Simulation summary

| Formula | Space group | Theory | Remark | Result |
|---|---|---|---|---|
| BaZn3ScGaO7 | P63mc | r2SCAN meta-GGA | has imaginary modes | maximum imaginary frequency in the phonon spectrum (given as negative) -61 cm-1; maximum phonon frequency 694 cm-1 |
| BaCa6V4O17 | R-3m | r2SCAN meta-GGA | has imaginary modes | maximum imaginary frequency in the phonon spectrum (given as negative) -69 cm-1; maximum phonon frequency 947 cm-1; maximum ωLO(Γ) 947 cm-1 |
| tetragonal GaInAu2Se4 | I-4 | r2SCAN+rVV10 | has imaginary modes | maximum imaginary frequency in the phonon spectrum (given as negative) -28 cm-1 |